First-principles data

Calculations on tetragonal CuAlGeSe4 (110) (#82) (terminated by a half layer of AlSe2 over Se) with r²SCAN yield an averaged surface energy E_surf of 0.59 J/m², an offset of occupied surface levels above the VB edge of 0.69 eV, a bulk CBM minus lowest unoccupied surface-state energy of 0.15 eV and a mean tensile surface stress τ (in-plane average) of 0.2 N/m.